Cs2KH6N3 (Cm) by HSE06 (remark: doubtful: the cell and its end members may not have kept one structure) → energy of mixing from CsH2N and KH2N in the Cm structure 3.601 meV/atom